Simulation summary

We ran r2SCAN on Y4AsSe3 (No. 139) and found that its selenium 4p band centre (filled states only, Fermi level at zero) is -5.22 eV.

When Eu2ZnP2 (Cmc21) is calculated with r2SCAN, the phosphorus 3p band centre (filled states only, Fermi level at zero) is -3.08 eV.